DFT results

Hf₂NbRh₂B₃ (Cmcm, no. 63); GGA-PBEsol; magnetic moment per formula unit 0.00 μB
La₄IrO₇ (C2/m, no. 12); r²SCAN (remark: the magnetic order is undecided); magnetic moment per formula unit 0.11 μB
PtFeNi₆ (Cmmm, no. 65); GGA-PBE (remark: another spin order may be lower); net moment per formula unit 6.99 μB
K₂NiP (Cmcm, no. 63); r²SCAN (remark: the magnetic order is undecided); M_tot 1.0 μB per formula unit
SrCu2Be3 (P6/mmm); r²SCAN; total magnetic moment 0.80 μB/formula unit
VNi₄Pt₄ (I4/mmm, no. 139); r²SCAN; magnetic moment 2.49 μB/formula unit
Pt₄Cd₃Zn (P4/mmm, no. 123); r²SCAN; total magnetic moment 0.00 μB/formula unit
SrCo₃O₄ (Pm3̄m, no. 221); LDA+U (remark: another spin order may be lower); total spin moment 8.99 μB/formula unit
K₃ScSi₂O₇ (P6₃/mmc, no. 194); r²SCAN; total magnetic moment per formula unit 0.00 μB
Ni₆V₂O₉ (P3̄1m, no. 162); PBE0 (remark: the magnetic order is undecided); magnetic moment per formula unit 4.00 μB
LaNi₁₂B₆ (Cmc2₁, no. 36); PBE0; total spin moment per formula unit 0.00 μB
YMn₃Nb₃Ge₆ (P6mm, no. 183); AM05 (remark: another spin order may be lower); magnetic moment per formula unit 5.90 μB
Fe3Pt2Ni3 (P-4m2); GGA-PBEsol (remark: another spin order may be lower); net magnetic moment 11.09 μB per formula unit
VCrIr₆ (P6̄m2, no. 187); r²SCAN; total spin moment 0.00 μB/formula unit
La₃Co₂Ga₃O₁₂ (Ia3̄d, no. 230); r²SCAN; magnetic moment 0.00 μB per formula unit
Hf₃Zr₂Si₄ (P4₁2₁2, no. 92); r²SCAN; net magnetic moment 0.00 μB/formula unit